First-principles data

Compound  Space group  Case  Functional  Remark  Result
AuV₈  I4/mmm  (001) biaxial strain, ε = +1%  r2SCAN meta-GGA  -  cell volume per atom 13.8 Å3/atom
AlGaLa (11-24)  P6₃/mmc  -  r2SCAN meta-GGA  -  electron work function 3.56 eV
P21/c Pb2O3(100) on F-43m GaAs(110)  -  -  r2SCAN+rVV10 with HSE06 band edges  -  valence band lineup (Pb₂O₃ measured from GaAs) -0.753 eV; conduction band lineup (Pb₂O₃ measured from GaAs) -0.0708 eV
Pb3Ga3SbSi2O14  P321  -  r2SCAN meta-GGA  -  energy separation between the two highest valence bands 0.06 eV
HRb₂SbZn  P2₁/m  -  r2SCAN+rVV10 shifted to the HSE06 gap  -  refractive index n (λ → ∞) 2.40; ε_inf 5.74; refractive index at 589 nm 2.96; static electronic birefringence 0.567; optical anisotropy Δn (589 nm) 1.138; direct-transition absorption onset at α = 1 × 10⁴ cm⁻¹ 2.32 eV
a-Ga₀.₈La₀.₂O₁.₅ gate dielectric on 4H-SiC  -  -  r2SCAN with hybrid band edges  a learned potential made the glass  valence band offset (barrier for holes) 2.38 eV
InSc₄  I4/mmm  -  r2SCAN meta-GGA  -  net magnetization 0.00 μ_B/atom
BF₅Pd  P4/n  -  r2SCAN meta-GGA  -  principal EFG component Vzz at the B site 0.061 ×10²¹ V/m²; electric field gradient asymmetry η at the boron nucleus 0.01; B quadrupolar coupling magnitude 0.060 MHz; highest-frequency B NQR line 0.030 MHz